At the r²SCAN + SOC level, ZnIn2SnP4 [I-42m] shows a undoped conductivity over relaxation time (a, 600 K) of 0.00014 ×10¹⁸ per Ω m s, a undoped conductivity over relaxation time (a, 900 K) of 0.0084 ×10¹⁸ per Ω m s, a undoped conductivity over relaxation time (c, 600 K) of 0.00013 ×10¹⁸ per Ω m s and a undoped conductivity over relaxation time (c, 900 K) of 0.0075 ×10¹⁸ per Ω m s.